Computed values

PBEsol+DMFT at 600 K with a fixed double counting, paramagnetic run on K2CoAs2 (Amm2), double counting: fixed, kelvin: 600 finished: effective mass enhancement from dynamical mean-field theory = 2.5, DMFT-calculated electronic heat capacity coefficient per f.u. = 44.4 mJ/(mol K²), largest persistent on-site moment along one axis in the paramagnetic DMFT solution = 0.9 Bohr magnetons, maximum DMFT instantaneous local moment √⟨m_z²⟩ = 1.54 Bohr magnetons
PBEsol+DMFT at 600 K with a fixed double counting, paramagnetic run on CoRh2Se4 (Fd-3m), double counting: fixed, kelvin: 600 finished: effective mass enhancement from dynamical mean-field theory = 3.5, DMFT-calculated electronic heat capacity coefficient per f.u. = 31.6 mJ/(mol K²), largest persistent on-site moment along one axis in the paramagnetic DMFT solution = 1.6 Bohr magnetons, maximum DMFT instantaneous local moment √⟨m_z²⟩ = 1.95 Bohr magnetons